{"compound": "FeMo3S4", "space_group": "P-1", "method": "DFT (r2SCAN)", "volume of the conventional unit cell (16 atoms) [Å³]": 271.5}
{"compound": "PbHfN2", "space_group": "P3m1", "method": "PET-MAD-S 1.6+D3(BJ) (machine-learned potential)", "volume of the conventional unit cell (4 atoms) [Å³]": 76.68}